At the r2SCAN level, Mg2Ti5C3 (space group R-3m) shows a formation energy from the elements of -0.6 eV per atom.

According to r2SCAN, Sc4GeTe2Se (space group P2/m) has a volume-normalized absorption cross section of a small nanosphere in water (400–700 nm) of 16 μm²/μm³ and a volume-normalized absorption cross section of a small nanosphere in water (700–1350 nm) of 9.4 μm²/μm³.

According to PBEsol, the (100) surface of Pt2ZnGa2 (space group P4/mbm) (10.4 Å film) has an electronic DOS in a window of about ±0.2 eV centered on the Fermi energy of 0.446 states/eV per atom.

According to r2SCAN, LaAu5Zn (space group I-4m2) has an absolute value of eQV_zz/h at the zinc nucleus of 9.48 MHz and a max. NQR freq. (Zn) of 2.84 MHz.

At the r2SCAN level, Sr2ZnIn (space group Fm-3m) shows an unscreened Drude plasma energy of 4.67 eV, a first (lowest) plasmon energy of 7.37 eV, a localised surface plasmon Q factor (−ε_1/ε_2) for 633 nm light of 0.29, a solar absorptivity of the opaque material of 36 %, a T_lum (film thickness 10 nm) of 31 % and a mean ε2 over 800–2500 nm (interband only, no Drude term) of 20.

At the r2SCAN level, Sc2PO (space group R-3m) shows an unscreened Drude plasma energy of 4.73 eV, a smallest principal Drude plasma energy ħω_p of 4.40 eV, a first (lowest) plasmon energy of 16.38 eV, an interband absorption onset energy of 0.50 eV, a solar absorptivity of the opaque material of 53 % and a T_lum (film thickness 10 nm) of 53 %.

At the revPBE+D3 level, nickel orthotellurate (space group R3) (remark: D3 may have made this false) shows a magnetic moment of 0.2 Bohr magnetons per atom.

According to r2SCAN, Sc3Tl2InTe6 (space group C2/m) has an average volume per atom of 32 Å^3/atom.

At the PBEsol level, neutral V_Sb (site 2 of 6) in InGa6AsSb6 (space group P1) (42-atom simulation cell) shows a calculated energy separation between the highest filled and lowest empty states of 0.000 eV.

According to r2SCAN, CaY2Si2S8 (space group Cc) has a specific heat at constant volume at 298 K of 0.531 J g⁻¹ K⁻¹.

According to r2SCAN, W2MoMn3B4 (space group Amm2) has a formation energy from the elements of -0.4 eV per atom.

According to HSE06, Ca2Zr7O16 (space group C2/m) has a calculated E_g^dir of 5.11 eV and a calculated band gap with SOC of 5.11 eV.

At the r2SCAN level, La2MnNiGe4 (space group Amm2) shows a formation energy from the elements of -0.7 eV per atom.

At the r2SCAN+rVV10 level, the (011) surface plane of thorium diselenide (space group Pnma) (outermost layer Se, subsurface Se and Th, from the bulk band edges) shows a surface EA of 4.6 eV.

According to r2SCAN+rVV10, the (100) surface plane of potassium auride oxide (space group Pm-3m) (outermost layer K2O, subsurface KAu, from the bulk band edges) has a surface EA of 2.0 eV.

At the r2SCAN+rVV10 level, non-crystalline 95.3ZrO2-4.7La2O3 (mol%) (remark: a learned potential made the glass) shows a mass density ρ_m of 5.63 g/cc.